First-principles data

CaPaS6U in P-31c, No. 163 / r2SCAN+rVV10 / spin splitting between the valence band edges: 0.43 eV / opposite-spin conduction band edge above the CBM: 0.45 eV
Nb3O24P6Zr in R3, No. 146 / r2SCAN / spin splitting between the valence band edges: 3.56 eV / opposite-spin conduction band edge above the CBM: 0.14 eV
Cl6KPuTl2 in P21/c, No. 14 / r2SCAN+U / spin splitting between the valence band edges: 1.20 eV / opposite-spin conduction band edge above the CBM: 1.51 eV
PaSe6Tl2Y2 in C2/m, No. 12 / r2SCAN+rVV10 / spin splitting between the valence band edges: 1.10 eV / opposite-spin conduction band edge above the CBM: 0.20 eV
Cl6CsPdPu in P312, No. 149 / r2SCAN+U / spin splitting between the valence band edges: 0.43 eV / opposite-spin conduction band edge above the CBM: 2.65 eV
C14H16N2NiO6 in P21/c, No. 14 / r2SCAN+rVV10 / spin splitting between the valence band edges: 0.50 eV / opposite-spin conduction band edge above the CBM: 0.01 eV
Tutton salt Cs2Mn(SeO4)2·6H2O / r2SCAN+U / spin splitting between the valence band edges: 1.67 eV / opposite-spin conduction band edge above the CBM: 0.06 eV
F7Fr3Np in Cm, No. 8 / r2SCAN+U / spin splitting between the valence band edges: 2.08 eV / opposite-spin conduction band edge above the CBM: 0.57 eV
Ca4F10Li in C2/m, No. 12 / r2SCAN / spin splitting between the valence band edges: 0.08 eV / opposite-spin conduction band edge above the CBM: 6.24 eV
Br2Cl2CrRb2 in Cmce, No. 64 / r2SCAN+U+rVV10 / spin splitting between the valence band edges: 2.09 eV / opposite-spin conduction band edge above the CBM: 1.98 eV
Fe3O2F4 in P1 / r2SCAN+U / spin splitting between the valence band edges: 1.11 eV / opposite-spin conduction band edge above the CBM: 0.36 eV
AlF12Na6 in R-3, No. 148 / r2SCAN / spin splitting between the valence band edges: 0.02 eV / opposite-spin conduction band edge above the CBM: 6.52 eV
Mg30NiO32Sr in P4/mmm, No. 123 / r2SCAN+U / spin splitting between the valence band edges: 0.49 eV / opposite-spin conduction band edge above the CBM: 0.65 eV
Cl4CsU in C2/c, No. 15 / r2SCAN+U / spin splitting between the valence band edges: 2.26 eV / opposite-spin conduction band edge above the CBM: 1.08 eV
C40H28N2NiO6 in P-1 / r2SCAN+rVV10 / spin splitting between the valence band edges: 0.15 eV / opposite-spin conduction band edge above the CBM: 0.00 eV
Bi25FeO39 in P1, No. 1 / r2SCAN+U / spin splitting between the valence band edges: 0.04 eV / opposite-spin conduction band edge above the CBM: 0.05 eV
BiGdLi4O6 in C2, No. 5 / r2SCAN / spin splitting between the valence band edges: 0.16 eV / opposite-spin conduction band edge above the CBM: 0.04 eV
F9O3V4 in P1, No. 1 / r2SCAN+U / spin splitting between the valence band edges: 2.55 eV / opposite-spin conduction band edge above the CBM: 1.05 eV
Cs4Nb3O17Si4 in C2/m, No. 12 / r2SCAN / spin splitting between the valence band edges: 3.72 eV / opposite-spin conduction band edge above the CBM: 0.16 eV
F8Li5Ni in Cmmm, No. 65 / r2SCAN+U / spin splitting between the valence band edges: 0.83 eV / opposite-spin conduction band edge above the CBM: 1.49 eV
CeKO12P4 in P21, No. 4 / r2SCAN+U / spin splitting between the valence band edges: 2.77 eV / opposite-spin conduction band edge above the CBM: 0.85 eV
C28H30N4NiO8 in P-1, No. 2 / r2SCAN+rVV10 / spin splitting between the valence band edges: 0.49 eV / opposite-spin conduction band edge above the CBM: 0.00 eV
F5GdPb in C2/c, No. 15 / r2SCAN / spin splitting between the valence band edges: 0.07 eV / opposite-spin conduction band edge above the CBM: 0.06 eV
F8Li2SrU in I-4, No. 82 / r2SCAN+U / spin splitting between the valence band edges: 3.39 eV / opposite-spin conduction band edge above the CBM: 1.01 eV
alpha-KMo2O13P3 / r2SCAN+U / spin splitting between the valence band edges: 1.23 eV / opposite-spin conduction band edge above the CBM: 0.44 eV
UFe4P12 in Im-3 / r2SCAN / spin splitting between the valence band edges: 0.06 eV / opposite-spin conduction band edge above the CBM: 0.65 eV
GePuRbS4 in P-1, No. 2 / r2SCAN+rVV10 / spin splitting between the valence band edges: 0.98 eV / opposite-spin conduction band edge above the CBM: 1.11 eV
Cl6SnU in P-31c, No. 163 / r2SCAN+U / spin splitting between the valence band edges: 0.35 eV / opposite-spin conduction band edge above the CBM: 1.01 eV
Ba2CeNpO6 in Fm-3m / r2SCAN+U / spin splitting between the valence band edges: 1.74 eV / opposite-spin conduction band edge above the CBM: 0.00 eV
monoclinic europium oxide hydroxide / r2SCAN / spin splitting between the valence band edges: 0.90 eV / opposite-spin conduction band edge above the CBM: 3.69 eV
Nd12C6I17 in C2/c / r2SCAN+rVV10 / spin splitting between the valence band edges: 0.25 eV / opposite-spin conduction band edge above the CBM: 0.44 eV
F7MoSr in P21, No. 4 / r2SCAN+U / spin splitting between the valence band edges: 2.16 eV / opposite-spin conduction band edge above the CBM: 0.65 eV